Simulation summary

compound	space group	method	result
La2Zn	P4/mmm	r2SCAN	compression modulus 36 GPa
ordered ZnSiP1.5Sb0.5	C2	SevenNet-0 (machine-learned potential)	volume 21.2 Å³ per atom